Within r²SCAN + spin-orbit coupling, Hf₄Fe₂In₅ (P2/m) is found to have an orbital moment per Fe atom for M ∥ [1 0 −0.40] of 0.054 μB.

CoRu₃ (P6̄m2) was studied in r²SCAN + spin-orbit coupling, where its orbital moment per Co atom (M ∥ c) equals 0.089 μB and its orbital moment per Co atom (M ∥ a) equals 0.079 μB.

CuZrTiSe₄ (Imma) was studied in r²SCAN + spin-orbit coupling, where its orbital magnetic moment of zirconium with spins along the b axis equals -0.002 μB and its orbital magnetic moment of titanium with spins along the b axis equals -0.014 μB.

Ni₅CoSe₈ (F4̄3m) was studied in r²SCAN + spin-orbit coupling, where its orbital moment per Co atom (M ∥ a) equals 0.101 μB.

Within r²SCAN + spin-orbit coupling, Sc₂Co₂Al (Cmmm) is found to have an orbital moment per Co atom (M ∥ c) of 0.050 μB, an orbital magnetic moment of scandium with spins along the b axis of -0.004 μB and an orbital magnetic moment of cobalt with spins along the b axis of 0.056 μB.

Within r²SCAN + spin-orbit coupling, TiFe₂Pd₉ (P4/mmm) is found to have an orbital moment per Ti atom (M ∥ c) of 0.002 μB and an orbital moment per Ti atom (M ∥ a) of 0.005 μB.

Within r²SCAN + spin-orbit coupling, NiMn₂Te₆ (P3̄1m) is found to have an orbital moment per Mn atom (M ∥ c) of 0.054 μB.

YMg₂Ni₉ (R3̄m) was studied in r²SCAN + spin-orbit coupling, where its orbital moment per Y atom (M ∥ c) equals -0.002 μB.

Within r²SCAN + spin-orbit coupling, Mn2FePd5 (I4/mmm) is found to have an orbital moment per Mn atom (M ∥ c) of 0.006 μB, an orbital moment per Fe atom (M ∥ c) of 0.054 μB, an orbital moment per Mn atom (M ∥ a) of 0.004 μB and an orbital moment per Fe atom (M ∥ a) of 0.065 μB.

Within r²SCAN + spin-orbit coupling, Sc3Co2In3 (Immm) is found to have an orbital magnetic moment of cobalt with spins along the b axis of 0.069 μB and an orbital moment per Co atom (M ∥ a) of 0.061 μB.

Fe₂CoPdN (P4/mmm) was studied in r²SCAN + spin-orbit coupling, where its orbital moment per N atom (M ∥ a) equals 0.002 μB.

NbNi₄Pd (F4̄3m) was studied in r²SCAN + spin-orbit coupling, where its orbital moment per Ni atom (M ∥ a) equals 0.011 μB.